Simulation summary

According to HSE, Ca<sub>3</sub>Fe<sub>2</sub>O<sub>5</sub> (space group Immm, no. 71) has a largest spin moment on one atom of 3.513 μB.
At the r2SCAN with HSE06 band edges level, C incorporated on the N sublattice (C<sub>N</sub>) in Zn<sub>4</sub>P<sub>6</sub>ON<sub>12</sub> (space group I-43m, no. 217) (μ<sub>i</sub> fixed by the host's decomposition phases) shows a formation energy with Fermi level at valence band top (charge +1) of 1.85 eV, a formation energy with Fermi level at valence band top (charge 0) of 2.41 eV and a formation energy with Fermi level at valence band top (charge -1) of 4.88 eV.
According to r²SCAN, GdWO<sub>4</sub>Cl (space group C2/m, no. 12) has a field gradient Vzz (Cl) of 3.59 ×10²¹ V/m², a field gradient's asymmetry (Cl) of 0.47, a quadrupole coupling size (Cl) of 7.09 MHz and a highest NQR line (Cl) of 3.68 MHz.
At the HSE level, Tl<sub>4</sub>CdI<sub>6</sub> (space group P4/mnc, no. 128) shows an electronic permittivity of 5.96, a refractive index of 2.44, a birefringence of 0.005, a reflectance below the gap of 0.175 and an electronic polarisability of 59.8 Å³ per formula unit.
At the r2SCAN with HSE06 band edges level, a Ti interstitial defect (Ti<sub>i</sub>) in sinoite (Si<sub>2</sub>ON<sub>2</sub>) shows a unpaired electrons (charge -3) of 1.
According to r²SCAN, V2CoIr2CuAl2 (space group P-4m2) has a shear modulus of 81.1 GPa, a Young's modulus of 217 GPa, a Poisson ratio of 0.34, a density of 10.5 g/cm³, a hydrostatic bulk modulus of 221 GPa and a universal anisotropy index of 2.6.
At the GGA-PBEsol level, ScZrIn (space group I4mm, no. 107) shows a bulk modulus of 85 GPa.
According to r²SCAN, NbNiGa (space group F-43m, no. 216) has an electron effective mass of 0.50 electron masses.
At the r2SCAN with HSE06 band edges level, a film of NiSb on diamond(110) (remark: this method failed its lab check) shows an electron barrier of 4.14 eV and a hole barrier of 1.16 eV.
At the r2SCAN with HSE06 band edges level, antisite P on the Ga sublattice (P<sub>Ga</sub>) in CuPt-ordered Ga<sub>2</sub>AsP (space group R3m, no. 160) (on the 3a site, fractional coordinates 0, 0, 0) shows a unpaired electrons (charge +2) of 0.00, a unpaired electrons (charge +1) of 1, a unpaired electrons (charge 0) of 0.00 and a unpaired electrons (charge -1) of 1.
At the r²SCAN level, Sc3Te2S2 (space group C2/m) shows an elastic constant (C11) of 115 GPa, an elastic constant (C12) of 37.7 GPa, an elastic constant (C13) of 36.8 GPa, an elastic constant (C22) of 129 GPa, an elastic constant (C23) of 17.8 GPa and an elastic constant (C33) of 116 GPa.
According to HSE, MgYScPt<sub>2</sub> (space group I-4m2, no. 119) (+1% (001) biaxial strain) has a lowest optical phonon at the zone centre (negative if imaginary) of 53.95 cm⁻¹.
At the r²SCAN level, Hf<sub>6</sub>ZrIn (space group Amm2, no. 38) shows a field gradient Vzz (Zr) of 1.43 ×10²¹ V/m², a field gradient's asymmetry (Zr) of 0.09, a quadrupole coupling size (Zr) of 6.09 MHz, a highest NQR line (Zr) of 1.83 MHz, a field gradient Vzz (In) of -2.25 ×10²¹ V/m² and a field gradient's asymmetry (In) of 0.47.
At the r²SCAN level, Sr<sub>2</sub>Ag<sub>3</sub>Zn<sub>5</sub> (space group Ibam, no. 72) shows a colour CIELAB (L*) of 91, a colour CIELAB (a*) of -1, a colour CIELAB (b*) of 3 and a colour CIELAB (C*) of 4.
At the MGGAC level, LaVN<sub>2</sub> (space group P4/mmm, no. 123) shows a calculated band gap of 0.00 eV.
At the r²SCAN level, Pu2C3 (space group I-43d) shows a sizes of spin moments (with spin-orbit coupling, Pu) of 4.12 μB.